First-principles data

Zn2Co3O8 (P63mc) by DFT-r2SCAN -> conventional cell volume 253.8 Å³, number of formula units Z 2